| Formula | Symmetry | Theory | Result |
|---|---|---|---|
| hexagonal ordered InSe0.5S0.5 | P6_3mc | PBEsol+D3 | volume of the conventional unit cell 217.0 Å³; number of atoms in the cell 8 |
| orthorhombic Cd3ZnHgSeTe4 | C222 | r2SCAN | cell volume 1302 Å³; number of formula units Z 4 |
| rhombohedral LuH2Br | R-3m | PET-OMAD-S+D3(BJ) (machine-learned potential) | unit-cell volume (hexagonal axes, Z = 6) 321.2 Å³ |
| rhombohedral CaInSeS | R3m | HSE06 | unit cell volume (hexagonal axes) 296.0 Å³; number of formula units Z 3 |